DFT results

zinc tungstate [C2/c] by r2SCAN+rVV10 => lowest ω_opt(Γ) (< 0 if imaginary) 70.38 cm⁻¹
CsRbCdBe2O4 [Cm] by DFT (r2SCAN) => lowest ω_opt(Γ) (< 0 if imaginary) -80.75 cm⁻¹, mean high-frequency relative permittivity 3.484, long-wavelength refractive index n_∞ averaged over polarisation directions 1.866
Hf3As4 [I-43d] by PET-OMat-S (machine-learned potential) => lowest ω_opt(Γ) (< 0 if imaginary) 52.94 cm⁻¹
MgCuAl [Imma], at 20 GPa by PET-OMAD-S (machine-learned potential) => lowest ω_opt(Γ) (< 0 if imaginary) 112.2 cm⁻¹
Nb6Pd7 [R-3m] by PET-OMat-S (machine-learned potential) => lowest ω_opt(Γ) (< 0 if imaginary) 50.85 cm⁻¹
CuIn4AlS8 [P-42m], on the lattice of CuIn4AlSe8 by DFT (r2SCAN) => lowest ω_opt(Γ) (< 0 if imaginary) 50.78 cm⁻¹
ordered Mg0.5Zn0.5O [R3m] by DFT (r2SCAN) => lowest ω_opt(Γ) (< 0 if imaginary) 74.62 cm⁻¹, mean high-frequency relative permittivity 3.491, long-wavelength refractive index n_∞ averaged over polarisation directions 1.868
In2Ga2Se3Te [Cm], +2% biaxial strain in the (100) plane by r2SCAN+D3(BJ) => lowest ω_opt(Γ) (< 0 if imaginary) 44.19 cm⁻¹
AlB3As4 [R3m] by PET-MAD-S 1.6 (machine-learned potential) => lowest ω_opt(Γ) (< 0 if imaginary) 76.22 cm⁻¹
dinickel boride [I4/mcm], +1% biaxial strain in the (001) plane by HSE03 => lowest ω_opt(Γ) (< 0 if imaginary) 133.5 cm⁻¹
Zr2Ir3Cd2 [R-3m], -1.2% uniaxial strain along [1-100] by DFT (r2SCAN) => lowest ω_opt(Γ) (< 0 if imaginary) 71.62 cm⁻¹
MnSnF6 [P-1] by MACE-MPA-0 (machine-learned potential) (remark: not the ground state) => lowest ω_opt(Γ) (< 0 if imaginary) 61.71 cm⁻¹
CaBa4Se3S2 [Cm] by DFT (r2SCAN) => lowest ω_opt(Γ) (< 0 if imaginary) -73.53 cm⁻¹, mean high-frequency relative permittivity 4.681, long-wavelength refractive index n_∞ averaged over polarisation directions 2.164
AgF2H [P63/mmc] by DFT-PBEsol => lowest ω_opt(Γ) (< 0 if imaginary) 22.29 cm⁻¹, mean high-frequency relative permittivity 2.477, long-wavelength refractive index n_∞ averaged over polarisation directions 1.574, birefringence (n_e − n_o) 0.025
MgHg2ZnTe4 [P3m1], on the lattice of CdHg2ZnTe4 by DFT (r2SCAN) => lowest ω_opt(Γ) (< 0 if imaginary) 18.47 cm⁻¹
bismuth sulfochloride [P21/m] by HSE06+D3 => lowest ω_opt(Γ) (< 0 if imaginary) 37.44 cm⁻¹